Computed values

rMS-RPBEl gives ZrTaAl (Imma) a unit cell volume (Z = 4) of 230.1 Å³ and a volume per atom of 19.17 Å³. GGA-PBEsol gives Pb4SrTe5 (R-3m) a unit cell volume (hexagonal axes, 30 atoms) of 1023 Å³. GGA-PBEsol predicts that Zn2HfSnO6 (R3) has a unit cell volume (hexagonal axes, 30 atoms) of 341.4 Å³. optB88-vdW gives cubic Zr3AlC (Pm-3m) a unit cell volume (Z = 1) of 93.15 Å³. GGA-PBE predicts that monoclinic sodium niobate (P2/m) has a unit cell volume (10 atoms) of 132.1 Å³. r²SCAN+rVV10 predicts that monoclinic Pr2OS2 (P21/c) has a unit cell volume of 437.8 Å³, a number of atoms in the cell of 20 and a volume per atom of 21.89 Å³. DFT-LDA gives trigonal AgInRuH6 (P312) a unit cell volume (9 atoms) of 85.44 Å³ and a volume per atom of 9.493 Å³. PET-OMat-S+D3(BJ) (machine-learned potential) predicts that tetragonal Ga2PSb (P-4m2) has a unit cell volume of 97.19 Å³, a number of formula units Z of 1 and a volume per atom of 24.30 Å³. DFT-LDA predicts that rhombohedral indium sulfide (R-3m) has a unit cell volume (hexagonal axes, Z = 3) of 318.6 Å³ and a volume per atom of 21.24 Å³. r²SCAN predicts that TaO2Br (P4/mmm) has a unit cell volume (Z = 4) of 334.9 Å³. GGA-PBE gives trigonal MoPt2Ni2Si4 (P3m1) a unit cell volume (Z = 1) of 137.4 Å³. r²SCAN gives hexagonal V12Al3C8 (P63/mcm) a unit cell volume of 495.9 Å³, a number of atoms in the cell of 46 and a volume per atom of 10.78 Å³. r²SCAN predicts that orthorhombic MnRhGe (Ima2) has a unit cell volume (36 atoms) of 528.8 Å³. r²SCAN+rVV10 gives orthorhombic RbGd2CuS4 (Cmcm) a unit cell volume (32 atoms) of 753.9 Å³ and a volume per atom of 23.56 Å³. BEEF-vdW predicts that Be3Al2Si6O18 beryl has a unit cell volume of 695.4 Å³ and a number of atoms in the cell of 58. r²SCAN predicts that Ba7In(BO3)6 (R-3) has a unit cell volume (hexagonal axes) of 1445 Å³ and a number of formula units Z of 3. rev-vdW-DF2 predicts that rhombohedral PbSnI6 (R3) has a unit cell volume (hexagonal axes) of 991.1 Å³, a number of atoms in the cell of 24 and a volume per atom of 41.29 Å³. MACE-MPA-0 (machine-learned potential) predicts that rhombohedral RbLuOS (R3m) has a unit cell volume (hexagonal axes, Z = 3) of 251.9 Å³. r²SCAN predicts that triclinic Li6Pu2O7 (P-1) has a unit cell volume of 182.6 Å³ and a number of atoms in the cell of 15. PET-OMat-S (machine-learned potential) predicts that rhombohedral Ga2Al3PSb4 (R3m) has a unit cell volume (hexagonal axes) of 843.1 Å³, a number of formula units Z of 3 and a volume per atom of 28.10 Å³. r²SCAN gives BiTh2N2 (I4/mmm) a unit cell volume (10 atoms) of 234.2 Å³. r²SCAN+D3(BJ) predicts that BeSnP2 (I-42d) has a unit cell volume of 313.0 Å³, a number of formula units Z of 4 and a volume per atom of 19.56 Å³. r²SCAN predicts that tetragonal Yb4Sb2O (I4/mmm) has a unit cell volume of 340.2 Å³, a number of atoms in the cell of 14 and a volume per atom of 24.30 Å³. MACE-MPA-0 (machine-learned potential) predicts that orthorhombic CrNi2 (Pnma) has a unit cell volume (Z = 4) of 133.7 Å³ and a volume per atom of 11.14 Å³.